When C14H32CaN10O16 (P-1, triclinic) is calculated with DFT-HSE06, the calculated smallest direct band-gap energy E_g,dir is 3.29 eV and the calculated E_g (with SOC) is 3.27 eV. When Mn3Cs2S4 (Ibam, orthorhombic) is calculated with DFT-HSE06, the calculated smallest direct band-gap energy E_g,dir is 3.55 eV.